Formula, Space group, Case, Method, Median MFP of heat-carrying phonons [nm], v_median of heat-carrying phonons [km/s], Median phonon lifetime (heat-carrying modes) [ps]
SrSF, Cmce, at 300 K, r2SCAN, 21, 2.6, 6.9
BaCaAgBi, "F-43m, no. 216", temperature: 300 K, r2SCAN+rVV10, 9.0, 1.4, 6.3